HSE06 gives CoSb2-type IrN$_{2}$ (-0.75% axial strain in the [100] direction) an average volume per atom of 8.9 Å³ per atom. r²SCAN gives Ga$_{3}$Ni$_{3}$Si$_{4}$ in #229 an average volume per atom of 13.5 Å³ per atom.